First-principles data

Within r²SCAN+U+rVV10, Li7Fe2O2Cl9 (space group Immm, No. 71) is found to have a unit cell volume (Z = 2) of 659.2 Å³ and a volume per atom of 16.48 Å³.

AgLa2CoO6 (space group P2_1/c, No. 14) was studied in DFT-PBE, where its unit cell volume (Z = 2) equals 261.2 Å³.

Within r²SCAN+rVV10, RbAg2VCl8 (space group P-1, No. 2) is found to have a unit-cell volume of 292.7 Å³, a number of atoms in the cell of 12 and a volume per atom of 24.39 Å³.

Sc2In3AlN6 (space group C2/m) was studied in r²SCAN+D3(BJ), where its conventional cell volume equals 273.3 Å³, its number of atoms in the cell equals 24 and its volume per atom equals 11.39 Å³.

LaPt (space group Pmma, No. 51) was studied in r²SCAN+rVV10, where its unit cell volume equals 95.80 Å³ and its number of formula units Z equals 2.

Al2HfS5 (space group I4_1/amd, No. 141) was studied in r²SCAN+rVV10, where its cell volume V equals 2569 Å³ and its number of atoms in the cell equals 128.

Zr7Nb6N15 (space group C2/m, No. 12) was studied in DFT-r2SCAN, where its conventional cell volume equals 674.8 Å³ and its number of formula units Z equals 2.

Within DFT-PBEsol, VSnS4 (space group Cmmm, No. 65) is found to have a volume of the conventional unit cell of 241.9 Å³ and a number of atoms in the cell of 12.

Within SevenNet-l3i5 (machine-learned potential), Y3HfO (space group Pm-3m, No. 221) is found to have a unit cell volume of 109.6 Å³ and a number of atoms in the cell of 5.

Within MACE-MPA-0 (machine-learned potential), MgSeO (space group R3) is found to have a unit cell volume (hexagonal axes, Z = 12) of 550.4 Å³.

Within r²SCAN+rVV10, Na2Si5B50O18 (space group P1) is found to have a cell volume V of 639.8 Å³, a number of atoms in the cell of 75 and a volume per atom of 8.530 Å³.

Within DFT-r2SCAN, Ge3SnC4 (space group Pm, No. 6) is found to have a unit cell volume of 113.7 Å³ and a number of formula units Z of 1.

YPt2Zn (space group P4/mmm, No. 123) was studied in PET-OMat-S (machine-learned potential), where its volume of the unit cell (4 atoms) equals 71.62 Å³ and its volume per atom equals 17.90 Å³.

Within DFT-PBE, NiS (space group P4_2/m, No. 84) is found to have a cell volume V (Z = 8) of 234.8 Å³ and a volume per atom of 14.68 Å³.

Within DFT-PBE, AuGe2 (space group Fm-3m, No. 225) is found to have a unit cell volume (Z = 4) of 250.4 Å³ and a volume per atom of 20.86 Å³.

MoCl4 (space group C2/m, No. 12) was studied in r²SCAN+rVV10, where its volume of the conventional unit cell equals 459.4 Å³ and its number of atoms in the cell equals 20.

Within DFT-r2SCAN, ZrTiN (space group Pmmn, No. 59) is found to have a volume of the unit cell of 86.70 Å³, a number of atoms in the cell of 6 and a volume per atom of 14.45 Å³.

HfPt3Zr4N2 (space group Fmmm, No. 69) was studied in DFT-HSE06, where its unit-cell volume (Z = 4) equals 668.3 Å³.

AlInTe2 (space group P4/mmm, No. 123) was studied in PET-OMAD-S (machine-learned potential), where its conventional cell volume equals 106.8 Å³, its number of atoms in the cell equals 4 and its volume per atom equals 26.71 Å³.

Ba3SrCa4Bi4S2 (space group Amm2, No. 38) was studied in PET-OMAD-S (machine-learned potential), where its unit-cell volume (28 atoms) equals 974.1 Å³.

Ta3P (space group P42/n) was studied in DFT-r2SCAN, where its unit-cell volume equals 519.4 Å³ and its number of atoms in the cell equals 32.

Within WC, K2CdSiTe4 (space group I-42m, No. 121) is found to have a cell volume V of 508.4 Å³ and a number of formula units Z of 2.

Co2As2O5 (space group P-1, No. 2) was studied in r²SCAN+U, where its cell volume equals 484.9 Å³ and its number of atoms in the cell equals 36.

Na (space group Im-3m, No. 229) was studied in PET-MAD-S 1.6 (machine-learned potential), where its unit-cell volume equals 75.27 Å³, its number of atoms in the cell equals 2 and its volume per atom equals 37.63 Å³.